Simulation summary

Mg2SeTe (space group No. 122), conduction-band electrons
functional: r²SCAN + spin-orbit coupling
300 K Seebeck coefficient when doped to 1e+18 carriers per cubic centimeter: -290 μV/K
300 K Seebeck coefficient when doped to 1e+19 carriers per cubic centimeter: -119 μV/K
300 K Seebeck coefficient when doped to 1e+20 carriers per cubic centimeter: -65 μV/K

ThSiS (space group I4/mmm), holes
functional: HSE06 + spin-orbit coupling
300 K Seebeck coefficient when doped to 1e+18 carriers per cubic centimeter: 57 μV/K
300 K Seebeck coefficient when doped to 1e+19 carriers per cubic centimeter: 56 μV/K
300 K Seebeck coefficient when doped to 1e+20 carriers per cubic centimeter: 53 μV/K

Ba3MoO6 (space group No. 148), hole-type charge carriers
functional: HSE06 + spin-orbit coupling
remark: The holes are so heavy that they may hop rather than move in bands, which the calculation assumes
300 K Seebeck coefficient when doped to 1e+18 carriers per cubic centimeter: 770 μV/K
300 K Seebeck coefficient when doped to 1e+19 carriers per cubic centimeter: 571 μV/K
300 K Seebeck coefficient when doped to 1e+20 carriers per cubic centimeter: 373 μV/K
300 K Seebeck coefficient when doped to 1e+21 carriers per cubic centimeter: 177 μV/K

As2Ba2Ca2O (space group No. 139), hole-type charge carriers
functional: HSE06 + spin-orbit coupling
300 K Seebeck coefficient when doped to 1e+18 carriers per cubic centimeter: 375 μV/K
300 K Seebeck coefficient when doped to 1e+19 carriers per cubic centimeter: 189 μV/K
300 K Seebeck coefficient when doped to 1e+20 carriers per cubic centimeter: 65 μV/K

half-Heusler BiPtSc, conduction-band electrons
functional: HSE06 + spin-orbit coupling
300 K Seebeck coefficient when doped to 1e+18 carriers per cubic centimeter: -18 μV/K
300 K Seebeck coefficient when doped to 1e+19 carriers per cubic centimeter: -106 μV/K
300 K Seebeck coefficient when doped to 1e+20 carriers per cubic centimeter: -54 μV/K

AgO7Se2Ta (space group No. 63), hole-type charge carriers
functional: HSE06 + spin-orbit coupling
remark: The holes are so heavy that they may hop rather than move in bands, which the calculation assumes
300 K Seebeck coefficient when doped to 1e+18 carriers per cubic centimeter: 769 μV/K
300 K Seebeck coefficient when doped to 1e+19 carriers per cubic centimeter: 571 μV/K
300 K Seebeck coefficient when doped to 1e+20 carriers per cubic centimeter: 373 μV/K
300 K Seebeck coefficient when doped to 1e+21 carriers per cubic centimeter: 176 μV/K

AgCuGeHgSe4 (space group No. 82), conduction-band electrons
functional: r²SCAN + spin-orbit coupling
remark: The undoped crystal's own electrons and holes change the coefficient by 10 μV/K or more up to 10¹⁸ per cm³ at 300 K, up to 10¹⁹ at 600 K and up to 10¹⁹ at 900 K, and the second set's often at heavier doping and lower temperature too. Those values hang on the gap, and on giving electrons and holes the same relaxation time. r2SCAN can close a real gap
300 K Seebeck coefficient when doped to 1e+18 carriers per cubic centimeter: -75 μV/K
300 K Seebeck coefficient when doped to 1e+19 carriers per cubic centimeter: -62 μV/K
300 K Seebeck coefficient when doped to 1e+20 carriers per cubic centimeter: -52 μV/K

Cu2Se2TeZr (space group No. 12), conduction-band electrons
functional: HSE06 + spin-orbit coupling
300 K Seebeck coefficient when doped to 1e+18 carriers per cubic centimeter: -476 μV/K
300 K Seebeck coefficient when doped to 1e+19 carriers per cubic centimeter: -281 μV/K
300 K Seebeck coefficient when doped to 1e+20 carriers per cubic centimeter: -114 μV/K
300 K Seebeck coefficient when doped to 1e+21 carriers per cubic centimeter: -10 μV/K

wurtzite cadmium telluride, hole-type charge carriers
functional: r²SCAN + spin-orbit coupling
remark: The undoped crystal's own electrons and holes change the coefficient by 10 μV/K or more up to 10¹⁸ per cm³ at 900 K, and the second set's often at heavier doping and lower temperature too. Those values hang on the gap, and on giving electrons and holes the same relaxation time. r2SCAN usually makes a gap too narrow. HSE06 gives these bands a gap of 1.32 eV
300 K Seebeck coefficient when doped to 1e+18 carriers per cubic centimeter: 454 μV/K
300 K Seebeck coefficient when doped to 1e+19 carriers per cubic centimeter: 268 μV/K
300 K Seebeck coefficient when doped to 1e+20 carriers per cubic centimeter: 116 μV/K
300 K Seebeck coefficient when doped to 1e+21 carriers per cubic centimeter: 30 μV/K

La3S6Y (space group No. 148), hole-type charge carriers
functional: r²SCAN + spin-orbit coupling
300 K Seebeck coefficient when doped to 1e+18 carriers per cubic centimeter: 611 μV/K
300 K Seebeck coefficient when doped to 1e+19 carriers per cubic centimeter: 415 μV/K
300 K Seebeck coefficient when doped to 1e+20 carriers per cubic centimeter: 236 μV/K

PaOBr3 (space group C2/m), holes
functional: r²SCAN + spin-orbit coupling
300 K Seebeck coefficient when doped to 1e+18 carriers per cubic centimeter: 626 μV/K
300 K Seebeck coefficient when doped to 1e+19 carriers per cubic centimeter: 429 μV/K
300 K Seebeck coefficient when doped to 1e+20 carriers per cubic centimeter: 235 μV/K
300 K Seebeck coefficient when doped to 1e+21 carriers per cubic centimeter: 64 μV/K

BaBi2Ca2 (space group No. 164), hole-type charge carriers
functional: HSE06 + spin-orbit coupling
300 K Seebeck coefficient when doped to 1e+18 carriers per cubic centimeter: 429 μV/K
300 K Seebeck coefficient when doped to 1e+19 carriers per cubic centimeter: 244 μV/K
300 K Seebeck coefficient when doped to 1e+20 carriers per cubic centimeter: 113 μV/K
300 K Seebeck coefficient when doped to 1e+21 carriers per cubic centimeter: 64 μV/K